Computed values

PbSi5C6 (P-4m2) | LDA | volume of the unit cell (Z = 1) 134.7 Å³